DFT results

orthorhombic Pd5Pt3Si (space group Imm2, orthorhombic) / PET-MAD-S 1.6 (machine-learned potential) (remark: doubtful: the cell and its end members may not have kept one structure) / energy of mixing from Pd8Si and Pt8Si in the I4/mmm structure -31.98 meV/atom